Computed values

GaZnAgTe3 (No. 8), In(Ag) center by the study of a defect in DD-RSH-CAM (in r²SCAN+rVV10's lattice) => defect's donor level by DD-RSH-CAM, below the conduction-band bottom 0.36 eV, defect's deepest level by DD-RSH-CAM, from the nearer band edge 0.36 eV
Ba3NiTa2O9 (P-3m1) by PBE0 => spin moment of Ni 1.75 μB
Al2K3As3 (No. 11), Mn(Al) center by r²SCAN+rVV10 with HSE06 band edges => zero phonon line (electron capture at charge 0) 1.45 eV, relaxation energy (electron capture at charge 0) 0.33 eV, mean phonon energy (electron capture at charge 0) 24 meV, emission peak if radiative (electron capture at charge 0) 1.12 eV
BiAg3Ba2Sb4 (No. 115) by r²SCAN+rVV10 => mean Bader basin volume (Ba) 29.2 Å³, mean Bader basin volume (Ag) 23.5 Å³, mean Bader basin volume (Bi) 31.3 Å³, mean Bader basin volume (Sb) 33.3 Å³
Al2InPd9 (No. 123) by DFT-r2SCAN => shear modulus 46.6 GPa, Young's modulus 128 GPa, Poisson ratio 0.38, density 10.4 g/cm³, hydrostatic bulk modulus 174 GPa, universal anisotropy index 2.7
Sn4Pd5Ba2 (No. 69) by DFT-r2SCAN => field gradient Vzz (Ba) 8.70 ×10²¹ V/m², field gradient's asymmetry (Ba) 0.66, quadrupole coupling size (Ba) 49.7 MHz, highest NQR line (Ba) 26.6 MHz, field gradient Vzz (Sn) -11.5 ×10²¹ V/m², field gradient's asymmetry (Sn) 0.71
InRh4Mg2Ge (No. 123) by DFT-r2SCAN => colour CIELAB (L*) 78, colour CIELAB (a*) -3, colour CIELAB (b*) 6, colour CIELAB (C*) 7
Ag2RhLa8 (No. 12) by DFT-r2SCAN => electrons per atom (filled shells, La 5d) 2.3, band centre from the Fermi level (filled shells, La 5d) -1.22 eV, electrons per atom (filled shells, La 4f) 0.1, band centre from the Fermi level (filled shells, La 4f) -1.07 eV, electrons per atom (filled shells, Rh 4d) 8.3, band centre from the Fermi level (filled shells, Rh 4d) -2.46 eV
C17H13NO5 (P-1) by r²SCAN+rVV10 => electron density of states mass 10 m_e, effective density of conduction states at 300 K 8.3e+20 per cm³, distance to the next conduction band 0.20 eV, hole mass 17 m_e, hole density of states mass 10 m_e, effective density of valence states at 300 K 8e+20 per cm³
Na2OsNbO6 (P21/c) by DFT-HSE06 => volume 11.4 Å³/atom
Al0.87Si0.13Ox glass by r²SCAN+rVV10 (remark: a learned potential made the glass) => harmonic heat capacity (100 K) 0.222 J/(g K), harmonic heat capacity (150 K) 0.393 J/(g K), harmonic heat capacity (200 K) 0.547 J/(g K), harmonic heat capacity (250 K) 0.674 J/(g K), harmonic heat capacity (300 K) 0.777 J/(g K), harmonic heat capacity (400 K) 0.920 J/(g K)
ZnFeV (No. 156) by DFT-r2SCAN => field gradient Vzz (Zn) 3.64 ×10²¹ V/m², field gradient's asymmetry (Zn) 0.00, quadrupole coupling size (Zn) 10.7 MHz, highest NQR line (Zn) 3.22 MHz